Crystal & Space group & Functional & Remark & Result \\
\hline
C40 chromium disilicide & No. 180 & OFR2 & - & unit cell volume 104.2 Å³; number of formula units Z 3 \\
PdAuCu$_{3}$In & No. 156 & HSE06 & - & unit cell volume 89.12 Å³; number of formula units Z 1 \\
rutile NbO2 & P42/mnm & PBEsol & - & unit cell volume 69.83 Å³; number of atoms in the cell 6 \\
HfNbC2 & P-6m2 & PBEsol & - & unit cell volume 95.13 Å³; number of atoms in the cell 8 \\
La$_{2}$Cu$_{2}$GeSn & No. 187 & r²SCAN & - & unit cell volume 141.9 Å³; number of formula units Z 1 \\
MnVSe$_{2}$ & No. 166 & r²SCAN & - & unit cell volume (hexagonal axes, 12 atoms) 232.4 Å³; volume per atom 19.37 Å³ \\
LiRh$_{5}$In$_{4}$ & No. 12 & r²SCAN & - & unit cell volume 317.0 Å³; number of formula units Z 2; volume per atom 15.85 Å³ \\
RaMg2Se3 & Immm & PBEsol & - & unit cell volume 319.0 Å³; number of atoms in the cell 12 \\
Sr$_{2}$CaS$_{3}$ & No. 164 & SCAN & - & unit cell volume (6 atoms) 156.0 Å³; volume per atom 26.00 Å³ \\
Zr$_{5}$C$_{2}$N$_{3}$ & No. 166 & MACE-MPA-0 (machine-learned potential) & - & unit cell volume (hexagonal axes, Z = 3) 378.6 Å³ \\
Y$_{4}$Rh$_{3}$Zn & No. 47 & r²SCAN & - & unit cell volume (8 atoms) 164.0 Å³; volume per atom 20.50 Å³ \\
Ga4O5 & P21 & r²SCAN & - & unit cell volume 254.0 Å³; number of formula units Z 2 \\
Al$_{2}$Zr$_{2}$O$_{7}$ & No. 12 & r²SCAN & - & unit cell volume 275.7 Å³; number of formula units Z 2 \\
WN & Fm-3m & MACE-MPA-0 (machine-learned potential) & - & unit cell volume 84.96 Å³; number of atoms in the cell 8; volume per atom 10.62 Å³ \\
MgMnCo$_{2}$ & No. 166 & HSEsol & doubtful & unit cell volume (hexagonal axes, Z = 3) 177.3 Å³; volume per atom 14.78 Å³ \\
V$_{6}$O$_{7}$F$_{5}$ & No. 1 & r²SCAN+U & - & unit cell volume (18 atoms) 193.0 Å³; volume per atom 10.72 Å³ \\
InAl$_{2}$B$_{2}$As$_{5}$ & No. 160 & r²SCAN & - & unit cell volume (hexagonal axes) 607.2 Å³; number of atoms in the cell 30; volume per atom 20.24 Å³ \\
Na$_{2}$TaNbSe$_{4}$ & No. 187 & r²SCAN & - & unit cell volume 162.3 Å³; number of formula units Z 1 \\
RbIn2BiI6 & R3 & vdW-DF3-opt2 & - & unit cell volume (hexagonal axes, 30 atoms) 1418 Å³ \\
rock salt yttrium monosulphide & No. 225 & r²SCAN & - & unit cell volume (Z = 4) 168.7 Å³ \\
PdCu$_{5}$ & No. 12 & MEAM (force field) & - & unit cell volume 144.7 Å³; number of atoms in the cell 12 \\
AuBe$_{2}$ & No. 139 & PBEsol & - & unit cell volume 66.72 Å³; number of atoms in the cell 6 \\
Hg2Zn4TeSSe4 & C2 & PET-MAD-S 1.6 (machine-learned potential) & - & unit cell volume 605.3 Å³; number of atoms in the cell 24 \\
TaW$_{4}$ & No. 87 & EAM (force field) & - & unit cell volume (10 atoms) 162.0 Å³ \\